r2SCAN meta-GGA run on AlMgBaSi2 (No. 119) finished: formation energy = -0.33 eV per atom
r²SCAN+rVV10 run on CoCs2S2 (No. 72) finished: formation energy = -1.07 eV per atom
rVV10 run on C3Cl3BrN2S3 (P21/m) finished: formation energy = 0.10 eV per atom
r2SCAN meta-GGA run on Ca3RhC3N3 (No. 176) finished: formation energy = -0.72 eV per atom